Simulation summary

Within r²SCAN, CsMo3S3 (P63/m) is found to have a unit cell volume (Z = 2) of 339.9 Å³.
manganese arsenide (MnAs) (P4/nmm, no. 129) was studied in r²SCAN, where its unit-cell volume equals 87.20 Å³ and its number of formula units Z equals 2.
Within r²SCAN, Y3Mg3Pd2Zn (P-62m) is found to have a unit-cell volume (Z = 1) of 197.0 Å³.
CaMnO2(OH)2 (C2/c, no. 15) was studied in PBE, where its volume of the unit cell (32 atoms) equals 338.6 Å³.
Cu2Sc3F15 (P2/m) was studied in r²SCAN, where its unit cell volume (20 atoms) equals 310.2 Å³.
Rb2GeClBr3 (Immm, no. 71) was studied in WC, where its conventional cell volume (14 atoms) equals 488.2 Å³ and its volume per atom equals 34.87 Å³.
Within PBEsol, Mg4CuGa (I422) is found to have a volume of the unit cell (12 atoms) of 225.5 Å³.
Within PBEsol, Pr2S2Te (I4/mmm, no. 139) is found to have a unit cell volume of 266.6 Å³ and a number of formula units Z of 2.